Formula	Symmetry	Method	Result	observed
BaAgZn₂	R3m, no. 160	r²SCAN	energy above hull 55 meV/atom; cohesive energy 2.18 eV/atom; states at Fermi level 0.52 per eV per atom; unenhanced Sommerfeld coefficient 4.88 mJ/(mol K²); density 6.09 g/cm³	-
SRO (SrRuO3)	R-3c, no. 167	r²SCAN	energy above hull 0.0 meV/atom; cohesive energy 5.37 eV/atom; states at Fermi level 0.23 per eV per atom; unenhanced Sommerfeld coefficient 2.65 mJ/(mol K²); density 6.48 g/cm³	SrRuO3 (Pnma): Sommerfeld coefficient = 33 mJ/(mol K²); SrRuO3 (orthorhombic perovskite, Pnma): density = 6518 kg/m³
ScPdZn	P-62m, no. 189	r²SCAN	energy above hull 30 meV/atom; cohesive energy 3.91 eV/atom; states at Fermi level 0.77 per eV per atom; unenhanced Sommerfeld coefficient 5.43 mJ/(mol K²); density 7.01 g/cm³	-
Ir4ZnAl3	Pmmm	r²SCAN	energy above hull 7 meV/atom; cohesive energy 5.98 eV/atom; states at Fermi level 0.14 per eV per atom; unenhanced Sommerfeld coefficient 2.64 mJ/(mol K²); density 14.16 g/cm³; formation energy with spin-orbit coupling -0.858 eV/atom	-
Ca₂Rh₅Sn₄	Fmmm, no. 69	r²SCAN	energy above hull 54 meV/atom; cohesive energy 4.61 eV/atom; states at Fermi level 0.40 per eV per atom; unenhanced Sommerfeld coefficient 10.4 mJ/(mol K²); density 7.62 g/cm³; formation energy with spin-orbit coupling -0.571 eV/atom	-
Zr2TiNi3PdAs4	Pm	r²SCAN	energy above hull 53 meV/atom; cohesive energy 4.95 eV/atom; states at Fermi level 0.17 per eV per atom; unenhanced Sommerfeld coefficient 4.5 mJ/(mol K²); density 7.54 g/cm³	-
Zr₈Ru₃Zn	P4/mmm, no. 123	r²SCAN	energy above hull 28 meV/atom; cohesive energy 5.88 eV/atom; states at Fermi level 0.78 per eV per atom; unenhanced Sommerfeld coefficient 22.0 mJ/(mol K²); density 7.83 g/cm³	-
MnAgGa₂	P4/mmm, no. 123	r²SCAN	energy above hull 72 meV/atom; cohesive energy 3.01 eV/atom; states at Fermi level 0.28 per eV per atom; unenhanced Sommerfeld coefficient 2.64 mJ/(mol K²); density 8.13 g/cm³	-
Ca₃Mg₄Pt₄	Immm, no. 71	r²SCAN	energy above hull 45 meV/atom; cohesive energy 4.09 eV/atom; states at Fermi level 0.34 per eV per atom; unenhanced Sommerfeld coefficient 8.7 mJ/(mol K²); density 7.14 g/cm³; formation energy with spin-orbit coupling -0.796 eV/atom	-
Hf₃Rh₂Cu	P4/mmm, no. 123	r²SCAN	energy above hull 52 meV/atom; cohesive energy 6.28 eV/atom; states at Fermi level 0.68 per eV per atom; unenhanced Sommerfeld coefficient 9.60 mJ/(mol K²); density 13.07 g/cm³; formation energy with spin-orbit coupling -0.643 eV/atom	-
BaTi₂Nb₂O₆	P4/mmm, no. 123	r²SCAN+U	energy above hull 41 meV/atom; states at Fermi level 0.16 per eV per atom; unenhanced Sommerfeld coefficient 4.1 mJ/(mol K²); density 6.18 g/cm³	-
Pd₆Bi₂P	Fm-3m, no. 225	r²SCAN	energy above hull 64 meV/atom; cohesive energy 3.94 eV/atom; states at Fermi level 0.26 per eV per atom; unenhanced Sommerfeld coefficient 5.49 mJ/(mol K²); density 11.29 g/cm³; formation energy with spin-orbit coupling -0.267 eV/atom	-
La₄AgZn₃	P4/mmm, no. 123	r²SCAN	energy above hull 0.0 meV/atom; cohesive energy 3.19 eV/atom; states at Fermi level 0.91 per eV per atom; unenhanced Sommerfeld coefficient 17.20 mJ/(mol K²); density 6.67 g/cm³	-
SrCaAuGa	Amm2, no. 38	r²SCAN	energy above hull 81 meV/atom; cohesive energy 3.15 eV/atom; states at Fermi level 0.81 per eV per atom; unenhanced Sommerfeld coefficient 7.64 mJ/(mol K²); density 5.82 g/cm³; formation energy with spin-orbit coupling -0.626 eV/atom	-
Mn₅Ga₂B₂	Cmce, no. 64	r²SCAN	energy above hull 91 meV/atom; cohesive energy 4.03 eV/atom; states at Fermi level 0.32 per eV per atom; unenhanced Sommerfeld coefficient 6.84 mJ/(mol K²); density 7.00 g/cm³	-
Mg3Ga2	Immm	r²SCAN	energy above hull 35 meV/atom; cohesive energy 2.29 eV/atom; states at Fermi level 0.29 per eV per atom; unenhanced Sommerfeld coefficient 3.45 mJ/(mol K²); density 3.52 g/cm³	-
Sc3HfZr2	Pmmn	r²SCAN	energy above hull 82 meV/atom; cohesive energy 4.90 eV/atom; states at Fermi level 1.24 per eV per atom; unenhanced Sommerfeld coefficient 17.52 mJ/(mol K²); density 5.76 g/cm³; formation energy with spin-orbit coupling 0.064 eV/atom	-
Ba₃LaS₄	Cmmm, no. 65	r²SCAN+rVV10	energy above hull 33 meV/atom; cohesive energy 5.32 eV/atom; states at Fermi level 0.26 per eV per atom; unenhanced Sommerfeld coefficient 4.96 mJ/(mol K²); density 4.66 g/cm³	-
L12 Fe3Al	Pm-3m	r²SCAN	energy above hull 12 meV/atom; cohesive energy 4.57 eV/atom; states at Fermi level 0.38 per eV per atom; unenhanced Sommerfeld coefficient 3.60 mJ/(mol K²); density 6.68 g/cm³	Fe3Al (DO3, Fm-3m): density = 6720 kg/m³ (nominal Fe3Al, alloy listed with about 2.5 wt% Cr and 1 wt% Nb)
GdOs₂Al₂B	P4/mmm, no. 123	r²SCAN	energy above hull 15 meV/atom; cohesive energy 6.17 eV/atom; states at Fermi level 0.35 per eV per atom; unenhanced Sommerfeld coefficient 4.98 mJ/(mol K²); density 10.36 g/cm³; formation energy with spin-orbit coupling -0.549 eV/atom	-
CuIn₅Se₈	F-43m, no. 216	r²SCAN+rVV10	energy above hull 0.0 meV/atom; cohesive energy 3.42 eV/atom; states at Fermi level 0.017 per eV per atom; unenhanced Sommerfeld coefficient 0.6 mJ/(mol K²); density 5.99 g/cm³	-
V₄Mn₃Ga	Pmmm, no. 47	r²SCAN	energy above hull 60 meV/atom; cohesive energy 4.10 eV/atom; states at Fermi level 0.63 per eV per atom; unenhanced Sommerfeld coefficient 11.84 mJ/(mol K²); density 6.63 g/cm³	-
Ni₁₂Pd₂Si₇	P-6, no. 174	r²SCAN	energy above hull 47 meV/atom; cohesive energy 5.12 eV/atom; states at Fermi level 0.33 per eV per atom; unenhanced Sommerfeld coefficient 16.2 mJ/(mol K²); density 7.82 g/cm³	-
TiFePd₄	Cmmm, no. 65	r²SCAN	energy above hull 73 meV/atom; cohesive energy 4.70 eV/atom; states at Fermi level 0.56 per eV per atom; unenhanced Sommerfeld coefficient 7.98 mJ/(mol K²); density 10.06 g/cm³	-
Sr₄Pt₃Ag	Pmm2, no. 25	r²SCAN	energy above hull 13 meV/atom; cohesive energy 4.13 eV/atom; states at Fermi level 0.27 per eV per atom; unenhanced Sommerfeld coefficient 5.20 mJ/(mol K²); density 7.92 g/cm³; formation energy with spin-orbit coupling -0.700 eV/atom	-
Ta₃VRu₄	Pmmm, no. 47	r²SCAN	energy above hull 61 meV/atom; cohesive energy 7.07 eV/atom; states at Fermi level 0.66 per eV per atom; unenhanced Sommerfeld coefficient 12.56 mJ/(mol K²); density 13.52 g/cm³; formation energy with spin-orbit coupling -0.358 eV/atom	-
EuSb2O6	P-31m	r²SCAN	energy above hull 0.0 meV/atom; cohesive energy 4.76 eV/atom; states at Fermi level 0.36 per eV per atom; unenhanced Sommerfeld coefficient 7.56 mJ/(mol K²); density 6.30 g/cm³; formation energy with spin-orbit coupling -2.048 eV/atom	-
SrRh₂SnSb	P4/nmm, no. 129	r²SCAN	energy above hull 39 meV/atom; cohesive energy 4.41 eV/atom; states at Fermi level 0.53 per eV per atom; unenhanced Sommerfeld coefficient 6.20 mJ/(mol K²); density 7.97 g/cm³; formation energy with spin-orbit coupling -0.706 eV/atom	-
Mg₄CuAg₂	R-3m, no. 166	r²SCAN	energy above hull 73 meV/atom; cohesive energy 2.44 eV/atom; states at Fermi level 0.29 per eV per atom; unenhanced Sommerfeld coefficient 4.76 mJ/(mol K²); density 4.71 g/cm³	-
BaLaPd2Ga2	P-3m1	r²SCAN	energy above hull 50 meV/atom; cohesive energy 4.06 eV/atom; states at Fermi level 0.64 per eV per atom; unenhanced Sommerfeld coefficient 9.06 mJ/(mol K²); density 6.95 g/cm³	-
Ac2Mn2As2O3	I4/mmm	r²SCAN	energy above hull 116 meV/atom; cohesive energy 5.26 eV/atom; states at Fermi level 0.21 per eV per atom; unenhanced Sommerfeld coefficient 4.50 mJ/(mol K²); density 7.66 g/cm³; formation energy with spin-orbit coupling -2.176 eV/atom	-
HfZrMoNi	F-43m, no. 216	r²SCAN	energy above hull 107 meV/atom; cohesive energy 5.78 eV/atom; states at Fermi level 0.49 per eV per atom; unenhanced Sommerfeld coefficient 4.68 mJ/(mol K²); density 10.29 g/cm³; formation energy with spin-orbit coupling -0.198 eV/atom	-